DFT results

1. Mo₇La₇O₃₀ (R3̄, #148): r2SCAN+U closest Mo–O contact distance 1.78 Å, closest La–O contact distance 2.45 Å
2. V₂NbSi (Cmcm, #63): r2SCAN closest V–Si contact distance 2.42 Å, closest Nb–Si contact distance 2.61 Å
3. SrSn (Cmcm): r2SCAN minimum Sn–Sn interatomic distance 2.94 Å, closest Sr–Sn contact distance 3.46 Å
4. Al₂Pd₄YLa (P6̄m2, #187): r2SCAN closest Pd–Al contact distance 2.61 Å, closest Y–Pd contact distance 2.94 Å, closest La–Pd contact distance 3.11 Å
5. RuPt (P4/nmm): r2SCAN minimum Ru–Ru interatomic distance 2.59 Å, minimum Pt–Pt interatomic distance 2.71 Å
6. Mo₃TiK₂O₁₂ (R3̄m, #166): r2SCAN closest Mo–O contact distance 1.86 Å, closest Ti–O contact distance 1.94 Å, closest K–O contact distance 2.97 Å
7. BaGaBO₃F₂ (P6₃/m, #176): r2SCAN closest B–O contact distance 1.37 Å, closest Ga–O contact distance 1.86 Å, closest Ga–F contact distance 1.96 Å, closest Ba–F contact distance 2.86 Å
8. ReTiSi (P6̄2m, #189): r2SCAN closest Re–Si contact distance 2.40 Å, closest Ti–Si contact distance 2.62 Å
9. Mn₃RbO₈ (C2/m, #12): r2SCAN+U closest Mn–O contact distance 1.60 Å, closest Rb–O contact distance 2.96 Å
10. Sc₂TbLi₃Se₆ (C2/m, #12): r2SCAN closest Li–Se contact distance 2.72 Å, closest Sc–Se contact distance 2.72 Å, closest Tb–Se contact distance 2.84 Å
11. MoMnTlF₆ (P3̄1c, #163): r2SCAN+U closest Mo–F contact distance 2.07 Å, closest Mn–F contact distance 2.13 Å, closest Tl–F contact distance 2.78 Å
12. Mn₂Nb₄Si₅ (Ibam, #72): r2SCAN closest Mn–Si contact distance 2.44 Å, minimum Si–Si interatomic distance 2.49 Å, closest Nb–Si contact distance 2.51 Å